First-principles data

Formula	Symmetry	Functional	Remark	Result
CsSi(P2O7)F	P2_1, no. 4	r²SCAN	signs depend on the cell's orientation	electro-optical coefficient r22 -1.73 pm/V; electro-optical coefficient r43 0.87 pm/V; electro-optical coefficient r61 0.66 pm/V; electro-optical coefficient r32 0.65 pm/V; electro-optical coefficient r12 0.33 pm/V; electro-optical coefficient r63 0.10 pm/V
ScZrRu2	Fm-3m, no. 225	r²SCAN	-	width of the hyperbolic energy window 0.00 eV; CIELAB chroma 4; CIE 1976 lightness (L*) 75; redness (a*) 1; b* 4; lowest principal plasma energy 5.91 eV